We ran r2SCAN+rVV10 on CsVS2 in C2/c (for T = 300 K) and found that its cutoff frequency for 50% of the phonon heat transport in 100 nm grains is 109 cm^-1 and its cutoff frequency for 90% of the phonon heat transport in 100 nm grains is 321 cm^-1. When La2NI3 in C2/m (for T = 300 K) is calculated with r2SCAN+rVV10, the cutoff frequency for 50% of the phonon heat transport in 100 nm grains is 42 cm^-1 and the cutoff frequency for 90% of the phonon heat transport in 100 nm grains is 138 cm^-1.